formula	symmetry	theory	highest phonon frequency [cm-1]	highest longitudinal phonon frequency at gamma [cm-1]	mean phonon frequency [cm-1]	Debye temperature of the mean phonon frequency [K]	widest phonon gap [cm-1]	zero point energy [meV/atom]
K2ZrF6	C2/c	r²SCAN	563	562	250	479	0	46.5
TlMoO6P	Fddd	r²SCAN	1168	1168	425	816	256	79.1